Calculated properties

crystal  symmetry  system  theory  remark  result
CsAgBe2F6  C2/c  -  r2SCAN meta-GGA  -  energy of formation -2.96 eV/atom
FrVTe2(0 0 1) surface  C2/c  5.6 Å thin film  r²SCAN+D3(BJ)  doubtful: it includes the strain energy of another functional's geometry  surface energy 0.43 J/m2
NiPt  P1  -  r2SCAN meta-GGA  -  mean Bader charge (Ni) 0.35 e; mean Bader charge (Pt) -0.35 e
Ti4CoIrAl4  P-1  -  SevenNet-l3i5 (machine-learned potential)  -  energy of formation -0.53 eV/atom
V9Te8  P1  -  r2SCAN meta-GGA  -  bulk modulus 48 GPa
KMnClF2  P4/mmm  -  r²SCAN+U  -  volume 18.3 Å³/atom
ordered CrSI0.5Br0.5  Pmm2  calculated at 300 K  r²SCAN+rVV10  -  cubic forces at classical thermal displacements percent of harmonic 16; four phonon percent of heat carrying phonons scattering 11; tunnelling percent of conductivity 1
K2GdIrO6  Fm-3m  -  r2SCAN meta-GGA  -  permittivity at 633 nm (ε1) 5.7; permittivity at 633 nm (ε2) 8.1